First-principles data

Within DFT (r2SCAN), triclinic LaCoN3 in No. 2 is found to have an elastic tensor component C44 of 32.8 GPa, an elastic tensor component C55 of 26.6 GPa, an elastic tensor component C66 of 33.3 GPa, an elastic tensor component C14 of 16.4 GPa, an elastic tensor component C15 of 4.1 GPa and an elastic tensor component C16 of -2.9 GPa.
triclinic Bi4Ta2O11 in No. 2 was studied in DFT (r2SCAN), where its elastic tensor component C24 equals -1.3 GPa, its elastic tensor component C25 equals -6.7 GPa, its elastic tensor component C26 equals 0.7 GPa, its elastic tensor component C34 equals 1.6 GPa, its elastic tensor component C35 equals -24.2 GPa and its elastic tensor component C36 equals -3.2 GPa.
orthorhombic InNbTeO5(TeO3) in No. 29 was studied in DFT (r2SCAN), where its elastic tensor component C44 equals 22.1 GPa, its elastic tensor component C55 equals 36.3 GPa and its elastic tensor component C66 equals 48.6 GPa.
Within DFT (r2SCAN), La4PtAu in P21/m is found to have an elastic tensor component C11 of 59.3 GPa, an elastic tensor component C12 of 24.5 GPa, an elastic tensor component C13 of 36.5 GPa, an elastic tensor component C22 of 50.9 GPa, an elastic tensor component C23 of 25.0 GPa and an elastic tensor component C33 of 90.9 GPa.
Within r2SCAN+rVV10, triclinic C16H11BrO2 in No. 2 is found to have an elastic tensor component C24 of 1.0 GPa, an elastic tensor component C25 of -0.6 GPa, an elastic tensor component C26 of -5.7 GPa, an elastic tensor component C34 of 0.7 GPa, an elastic tensor component C35 of 3.1 GPa and an elastic tensor component C36 of 0.4 GPa.
triclinic Nb2S9 in No. 2 was studied in r2SCAN+rVV10, where its elastic tensor component C24 equals 10.3 GPa, its elastic tensor component C25 equals 7.1 GPa, its elastic tensor component C26 equals 9.2 GPa, its elastic tensor component C34 equals 13.9 GPa, its elastic tensor component C35 equals 12.5 GPa and its elastic tensor component C36 equals 5.0 GPa.
orthorhombic TiNbMo6 in No. 38 was studied in DFT (r2SCAN), where its elastic tensor component C44 equals 71.5 GPa, its elastic tensor component C55 equals 137 GPa and its elastic tensor component C66 equals 73.1 GPa.
Within r2SCAN+rVV10, monoclinic BaZnInBi2 in No. 12 (remark: elastically unstable) is found to have an elastic tensor component C46 of 3.5 GPa.